r2SCAN predicts that the (100) surface of eta-Ta₂N₃ [Pnma] has an O adsorption energy (r2SCAN) of -0.589 eV.